Calculations on CoPdAl2 (space group P4/mmm) with r2SCAN meta-GGA yield a unscreened plasma energy of free electrons of 6.41 eV, a least unscreened plasma energy over polarisations of 5.54 eV, a lowest plasmon of 18.49 eV, a sunlight absorbed by an opaque piece of 42 %, a daylight through a 10 nm film of 46 % and a width of hyperbolic range of 0.00 eV.